Computed values

* PdCuP (F-43m): r2SCAN d_NN(Cu–P) 2.42 angstrom, d_NN(Pd–P) 2.42 angstrom
* IrRuMn6 (P4/m, no. 83): r2SCAN minimum Mn–Mn interatomic distance 2.62 angstrom, d_NN(Mn–Ir) 2.67 angstrom, d_NN(Mn–Ru) 2.67 angstrom
* Pt4Ti (P4/mmm, no. 123): r2SCAN d_NN(Ti–Pt) 2.65 angstrom, minimum Pt–Pt interatomic distance 2.75 angstrom
* Au2Mg3Sr2 (C2/m, no. 12): r2SCAN d_NN(Mg–Au) 2.81 angstrom, d_NN(Sr–Au) 3.27 angstrom
* AgNa2K3F9 (C2/m, no. 12): r2SCAN d_NN(Ag–F) 1.93 angstrom, d_NN(Na–F) 2.15 angstrom, d_NN(K–F) 2.66 angstrom
* dichromium nitride (I41/amd, no. 141): r2SCAN d_NN(Cr–N) 1.97 angstrom
* ZrW5Mo6 (Immm): r2SCAN d_NN(W–Mo) 2.69 angstrom, d_NN(Zr–Mo) 2.78 angstrom
* AlInHfSc (P4mm, no. 99): r2SCAN d_NN(Hf–Al) 2.94 angstrom, d_NN(Sc–Al) 2.99 angstrom, minimum In–In interatomic distance 3.05 angstrom
* vanadium arsenide (I41md, no. 109): r2SCAN d_NN(V–As) 2.50 angstrom
* Cu7Pt4 (P1, no. 1): r2SCAN minimum Cu–Cu interatomic distance 2.55 angstrom, d_NN(Pt–Cu) 2.56 angstrom
* As4Te3 (R-3m, no. 166): r2SCAN+rVV10 minimum As–As interatomic distance 2.60 angstrom, d_NN(As–Te) 2.80 angstrom
* NpCrBa2S6 (C2/m, no. 12): r2SCAN d_NN(Cr–S) 2.41 angstrom, d_NN(Np–S) 2.55 angstrom, d_NN(Ba–S) 3.17 angstrom
* Ir2ZnIn2 (C2/c): r2SCAN d_NN(Ir–Zn) 2.48 angstrom, d_NN(Ir–In) 2.76 angstrom
* Bi2Sr6SbI3 (C2/m, no. 12): r2SCAN+rVV10 d_NN(Sr–Sb) 3.25 angstrom, d_NN(Sr–Bi) 3.28 angstrom, d_NN(Sr–I) 3.57 angstrom
* ZnPt3Ni4 (C2, no. 5): r2SCAN minimum Ni–Ni interatomic distance 2.50 angstrom, d_NN(Ni–Pt) 2.55 angstrom, d_NN(Ni–Zn) 2.60 angstrom
* Ca8PtIn2 (C2/m): r2SCAN d_NN(Ca–Pt) 2.93 angstrom, d_NN(Ca–In) 3.22 angstrom
* MgBa2C6O6N6 (R-3, no. 148): r2SCAN d_NN(C–O) 1.29 angstrom, d_NN(C–N) 1.34 angstrom, d_NN(Mg–O) 2.12 angstrom, d_NN(Ba–N) 2.82 angstrom
* IrRh12Fe3 (P4/mmm, no. 123): r2SCAN d_NN(Fe–Rh) 2.64 angstrom, minimum Rh–Rh interatomic distance 2.67 angstrom, d_NN(Rh–Ir) 2.68 angstrom
* PuLiRbO3 (P21/m, no. 11): r2SCAN d_NN(Li–O) 1.90 angstrom, d_NN(Pu–O) 2.12 angstrom, d_NN(Rb–O) 2.98 angstrom
* GaMg4Y5 (P4/mmm, no. 123): r2SCAN d_NN(Y–Ga) 3.13 angstrom, d_NN(Y–Mg) 3.27 angstrom
* Ga3Ni5 (Pbam, no. 55): r2SCAN d_NN(Ni–Ga) 2.39 angstrom
* calcium metavanadate (C222, no. 21): r2SCAN d_NN(V–O) 1.63 angstrom, d_NN(Ca–O) 2.37 angstrom
* WRh6Sb (P4/mmm): r2SCAN minimum Rh–Rh interatomic distance 2.67 angstrom, d_NN(W–Rh) 2.67 angstrom, d_NN(Rh–Sb) 2.74 angstrom
* plutonium ditelluride (P4/nmm, no. 129): r2SCAN+rVV10 minimum Te–Te interatomic distance 3.14 angstrom, d_NN(Pu–Te) 3.24 angstrom